First-principles data

formula, space group, system, functional, remark, formation energy [eV per atom], experiment
NbV2Fe3, #123, -, DFT-r2SCAN, -, -0.02, -
D024 TiNi3, -, -, optB86b-vdW, -, -0.51, "formation enthalpy = -33.5 kcal/mol (hexagonal, 298 K)"
BaSrTl4Te4, #10, -, DFT-HSE06, doubtful: it includes the strain energy of another functional's geometry, -0.99, -
Li2TlSb, #225, -, MACE-MPA-0 (machine-learned potential), -, -0.41, -
ErCl3, C2/m, -, vdW-DF-cx, -, -2.45, formation enthalpy = -970 kJ/mol (298 K)
SnPtS2Se2, #12, "isolated sheet, number of layers: 1", PET-OMat-S+D3(BJ) (machine-learned potential), -, -0.34, -
LaYCuGa, F-43m, -, DFT-r2SCAN, -, -0.39, -
La2NiPt0.25Mn0.75O6, #14, random-alloy phase, r2SCAN+U, -, -2.74, -
Li3SbO4, #139, -, DFT-PBEsol, -, -1.85, -
Zr2PdIrCu2In2, #115, -, DFT-HSE06, -, -0.59, -
Cu3ZnFe4O12, Im-3, -, r2SCAN+U, -, -1.16, -
SrCaPb2Br8, P2/m, -, r2SCAN+rVV10, -, -1.67, -